Simulation summary

At the PBE+D3(BJ) level, an ultrathin sheet of As2Se3 (diarsenic triselenide) (R-3m) (1-layer-thick film) shows a cleaving energy of 0.43 J m-2.
According to vdW-DF-cx, an ultrathin sheet of molybdic anhydride-II (P21/m) (2 ML) has a cleaving energy of 0.36 J m-2.
According to r2SCAN+rVV10, a sheet of BN (P-6m2) (2 layers) has a cleaving energy of 0.40 J m-2.
At the PBE+D3(BJ) level, a sheet of TaMoSe4 (C2/m) (2 layers) shows a cleaving energy of 0.62 J m-2.